{"compound": "CdHgCl₂", "space_group": "R-3m, rhombohedral", "method": "r2SCAN+rVV10", "computed lowest direct bandgap [eV]": 2.86, "computed electronic band gap Eg with SOC included [eV]": 1.54}
{"compound": "Sn₃PtIr₃CaSb₉", "space_group": "R3, rhombohedral", "method": "r2SCAN+rVV10", "computed lowest direct bandgap [eV]": 0.28}
{"compound": "tetracalcium phosphate (Ca₄O₉P₂)", "method": "HSE06", "computed lowest direct bandgap [eV]": 6.19}
{"compound": "H2Xe", "space_group": "I4/mmm", "method": "HSE06", "computed lowest direct bandgap [eV]": 8.47, "computed electronic band gap Eg with SOC included [eV]": 7.97}
{"compound": "W₂TeSe₂S", "space_group": "P3m1, trigonal", "method": "HSE06", "computed lowest direct bandgap [eV]": 0.32, "computed electronic band gap Eg with SOC included [eV]": 0.00}
{"compound": "γ-Be₂BO₃F", "method": "HSE06", "computed lowest direct bandgap [eV]": 8.27}
{"compound": "Zn₂CuF₆", "space_group": "P2₁/c, monoclinic", "method": "HSE06", "computed lowest direct bandgap [eV]": 4.72}
{"compound": "C₁₀H₈O₆Pb", "space_group": "C2/c, monoclinic", "method": "HSE06", "computed lowest direct bandgap [eV]": 5.21, "computed electronic band gap Eg with SOC included [eV]": 5.07, "computed SOC-corrected minimum direct gap [eV]": 5.14}
{"compound": "ZrNpRb₂O₆", "space_group": "Fm-3m, cubic", "method": "HSE06", "computed lowest direct bandgap [eV]": 3.59}
{"compound": "AlGaSb₂", "space_group": "I-42d, tetragonal", "method": "HSE06", "computed lowest direct bandgap [eV]": 1.57}
{"compound": "Mg₄NaP₃", "space_group": "R-3m, rhombohedral", "method": "HSE06", "computed lowest direct bandgap [eV]": 2.30, "computed electronic band gap Eg with SOC included [eV]": 2.02}
{"compound": "NiBiLi₄O₆", "space_group": "C2, monoclinic", "method": "HSE06", "computed lowest direct bandgap [eV]": 2.38}
{"compound": "V₂GaCl₆", "space_group": "C2/m, monoclinic", "method": "HSE06", "computed lowest direct bandgap [eV]": 1.44}
{"compound": "Ca2IrO5", "space_group": "Pnma", "method": "HSE06", "computed lowest direct bandgap [eV]": 1.93}
{"compound": "LiGeS₂", "space_group": "P-1, triclinic", "method": "HSE06", "computed lowest direct bandgap [eV]": 3.02, "computed electronic band gap Eg with SOC included [eV]": 3.02, "ρ_calc [g/cm³]": 2.76, "E_compound − E_competing phases [meV/atom]": 37}
{"compound": "O3-type CrNaS₂", "method": "r2SCAN", "computed lowest direct bandgap [eV]": 1.89}
{"compound": "NaSeF5", "space_group": "Pnma", "method": "r2SCAN", "computed lowest direct bandgap [eV]": 5.83}
{"compound": "CaAlO₄B", "space_group": "Ccc2, orthorhombic", "method": "HSE06", "computed lowest direct bandgap [eV]": 6.59}
{"compound": "RuAs₃O₉", "space_group": "P-1, triclinic", "method": "HSE06", "computed lowest direct bandgap [eV]": 2.61}
{"compound": "IrRhLi₄O₆", "space_group": "C2, monoclinic", "method": "HSE06", "computed lowest direct bandgap [eV]": 1.23}
{"compound": "C₂₄H₂₂CuN₄O₈", "space_group": "P-1, triclinic", "method": "HSE06", "computed lowest direct bandgap [eV]": 3.93}
{"compound": "Cu2O", "space_group": "Pn-3m", "method": "r2SCAN+U", "computed lowest direct bandgap [eV]": 0.96, "measured": "band gap 2.2 eV (0 K)"}
{"compound": "CaB₂O₄-I", "method": "r2SCANh", "computed lowest direct bandgap [eV]": 7.05, "ρ_calc [g/cm³]": 2.72, "E_compound − E_competing phases [meV/atom]": 24, "measured": "density 2.7 g/cm³ (orthorhombic)"}
{"compound": "AmAgFr₂Br₆", "space_group": "Fm-3m, cubic", "method": "HSE06", "computed lowest direct bandgap [eV]": 2.04}